DFT results

GaAlAsSb (No. 160) by PBE -> volume of the unit cell (hexagonal axes) 320.5 Å³, number of formula units Z 3
U2BeSi (No. 31) by r2SCAN -> unit cell volume (8 atoms) 143.3 Å³
LaNi3Pt2 (P6/mmm) by r2SCAN -> cell volume V 97.20 Å³, number of formula units Z 1
CdHgTiSe4 (No. 82) by r2SCAN -> volume of the unit cell (14 atoms) 392.6 Å³
CsLaSeTe (No. 160) by r2SCAN -> unit cell volume (hexagonal axes) 480.1 Å³, number of formula units Z 3
Ga2Al2AsN3 (No. 42) by PBEsol -> unit cell volume 424.1 Å³, number of formula units Z 4, volume per atom 13.25 Å³
TaNbW2As8 (No. 8) by r2SCAN -> cell volume 421.9 Å³, number of formula units Z 2
In2GaAlP4 (No. 6) by r2SCAN -> unit-cell volume 184.0 Å³, number of formula units Z 1, volume per atom 23.00 Å³
K2NiH4 (No. 139) by r2SCAN -> unit-cell volume (Z = 2) 240.2 Å³
Na6ZnSn2 (C2/m) by PET-OMat-S (machine-learned potential) -> cell volume V (Z = 2) 521.2 Å³
Al2BP3 (No. 6) by SevenNet-0+D3(BJ) (machine-learned potential) -> unit cell volume 204.6 Å³, number of atoms in the cell 12
Co3PtNi3 (P63/m) by r2SCAN -> unit cell volume (Z = 2) 160.0 Å³
Cs3CrF5 (P4/mmm) by r²SCAN+U -> unit cell volume (Z = 1) 193.9 Å³, volume per atom 21.54 Å³
Na2B8O13 (No. 14) by r²SCAN+rVV10 -> unit-cell volume 931.0 Å³, number of atoms in the cell 92, volume per atom 10.12 Å³
fluorite-type CoSi2 (Fm-3m) by PBEsol -> unit cell volume (Z = 4) 149.8 Å³
IrCoCuAl (No. 216) by WC -> unit-cell volume 196.5 Å³, number of formula units Z 4
ordered Mg0.75Zn0.25S0.5Te0.5 (No. 160) by HSE06 -> cell volume V (hexagonal axes, 24 atoms) 644.7 Å³, volume per atom 26.86 Å³
ordered Cs0.5K0.5VN2 (No. 119) by PBEsol -> cell volume V 279.1 Å³, number of atoms in the cell 16
V3CuAg (No. 63) by N12 -> unit cell volume 272.4 Å³, number of atoms in the cell 20
As2OS2 (No. 129) by r²SCAN+rVV10 -> unit cell volume 166.8 Å³, number of formula units Z 2
NaLi2BiI6 (No. 146) by HSE06 -> unit-cell volume (hexagonal axes, 30 atoms) 1083 Å³
Ca6Ge2O (No. 14) by r2SCAN -> unit-cell volume 451.3 Å³, number of atoms in the cell 18
Sr2RuPt3Si4 (P-4m2) by r²SCAN+rVV10 -> unit cell volume (10 atoms) 178.6 Å³
Co2Sn3 (No. 194) by PBEsol -> unit cell volume (10 atoms) 180.3 Å³